Simulation summary

crystal  space group  functional  result
Zn₂Sn₂P₃As  C2  r2SCAN meta-GGA  unit cell volume (16 atoms) 371.8 Å³
Y₃NTe₃  P2₁/c  r2SCAN+rVV10  unit cell volume (Z = 4) 786.8 Å³
Cd3Hg2S4Te  Imm2  r2SCAN+D4  unit cell volume 541.3 Å³; number of formula units Z 2; volume per atom 27.07 Å³
BC8 germanium  -  GFN1-xTB (tight binding)  unit cell volume (16 atoms) 361.1 Å³
BeCdSSe  P3m1  r2SCAN meta-GGA  unit cell volume 84.10 Å³; number of atoms in the cell 4; volume per atom 21.02 Å³
Ca₂PtGaO₆  R3̄  r2SCAN-L  unit cell volume (hexagonal axes, Z = 3) 343.4 Å³; volume per atom 11.45 Å³
BaGeCO  R3m  DFT (PBEsol)  unit cell volume (hexagonal axes, Z = 3) 235.5 Å³
CsKGeCl₆  F4̄3m  LDA+SOC  unit cell volume 903.7 Å³; number of formula units Z 4
CoFeF₇  Imma  r2SCAN+U  unit cell volume 487.1 Å³; number of formula units Z 4; volume per atom 13.53 Å³
BeIn₂Po₄  I4̄  r2SCAN+rVV10  unit cell volume 479.6 Å³; number of formula units Z 2
InAlTe3  P21/c  DFT (PBEsol)  unit cell volume 665.3 Å³; number of atoms in the cell 20
211 MAX phase vanadium aluminium carbide  -  revPBE+D3  unit cell volume 90.72 Å³; number of atoms in the cell 8
fluorite-type SnO2  Fm-3m  SevenNet-l3i5 (machine-learned potential)  unit cell volume (Z = 4) 136.0 Å³
Co₂IrCu₃Al₃  Fmm2  PET-OMat-S (machine-learned potential)  unit cell volume 449.7 Å³; number of formula units Z 4
gamma′-gallium monoselenide  R3̄m  PBEsol+D3  unit cell volume (hexagonal axes, 12 atoms) 285.9 Å³
Cd₆S₃SeTe₂  Pmm2  DFT-LDA  unit cell volume (12 atoms) 333.0 Å³